Li$_2$TcI$_6$ (#148) by r²SCAN+rVV10 -> unit cell volume (hexagonal axes, Z = 3) 870.2 Å³, volume per atom 32.23 Å³
TaIrPtZn (#119) by BEEF-vdW -> unit cell volume 123.7 Å³, number of atoms in the cell 8
YAlC (Cmcm) by r²SCAN+D3(BJ) -> unit cell volume (Z = 4) 193.8 Å³
BaCF (#12) by DFT (r2SCAN) -> unit cell volume (Z = 4) 258.0 Å³
PdAu$_3$Cu (#156) by DFT-PBE -> unit cell volume (5 atoms) 94.56 Å³
NbSiC$_2$ (#186) by DFT-PBE -> unit cell volume (Z = 2) 99.45 Å³
EuRh4As3 (P4/mmm) by DFT (r2SCAN) -> unit cell volume 140.6 Å³, number of formula units Z 1, volume per atom 17.58 Å³
Sb$_2$AsTe$_2$ (#12) by r²SCAN+rVV10 -> unit cell volume 610.0 Å³, number of atoms in the cell 20
AgGa$_2$O$_2$(PO$_4$) (#15) by DFT (r2SCAN) -> unit cell volume (Z = 4) 506.8 Å³
ullmannite-type PdSbTe by PET-MAD-S 1.6 (machine-learned potential) -> unit cell volume 288.9 Å³, number of formula units Z 4
dicobalt germanide (Co$_2$Ge) (#189) by MACE-MPA-0 (machine-learned potential) -> unit cell volume 104.9 Å³, number of atoms in the cell 9, volume per atom 11.66 Å³
BaZnAlGa$_2$ (#44) by r²SCAN+SOC -> unit cell volume 221.3 Å³, number of formula units Z 2, volume per atom 22.13 Å³
CsNa$_2$BO$_3$ (#59) by DFT (r2SCAN) -> unit cell volume (Z = 2) 278.9 Å³, volume per atom 19.92 Å³
Re2ZnAl (P4/mmm) by DFT-PBEsol -> unit cell volume 57.01 Å³, number of atoms in the cell 4
RuCuBe2 (P4/mmm) by DFT (r2SCAN) -> unit cell volume 40.32 Å³, number of formula units Z 1
LiCu$_3$ (#139) by DFT (r2SCAN) -> unit cell volume 92.48 Å³, number of formula units Z 2
ZnSnO2 (P4mm) by MACE-MPA-0+D3(BJ) (machine-learned potential) -> unit cell volume 66.01 Å³, number of formula units Z 1
lutetium orthotantalate (LuTaO$_4$) (#4) by DFT-PBEsol -> unit cell volume 133.0 Å³, number of formula units Z 2, volume per atom 11.08 Å³
LaCuP$_2$ (#119) by DFT (r2SCAN) -> unit cell volume (8 atoms) 154.5 Å³
MnZnF$_4$ (#88) by PET-OMat-S (machine-learned potential) (remark: not the ground state) -> unit cell volume (Z = 4) 292.5 Å³, volume per atom 12.19 Å³
pyrophanite (MnTiO3) (R-3) by RPBE -> unit cell volume (hexagonal axes) 338.4 Å³, number of formula units Z 6
Ta10AlZn (C2/m) by DFT (r2SCAN) -> unit cell volume 420.9 Å³, number of atoms in the cell 24, volume per atom 17.54 Å³
SrSn$_3$Te$_4$ (#123) by r²SCAN+rVV10 -> unit cell volume (8 atoms) 266.0 Å³, volume per atom 33.25 Å³
Sr$_3$IrZn$_3$ (#12) by DFT (r2SCAN) -> unit cell volume 756.8 Å³, number of formula units Z 4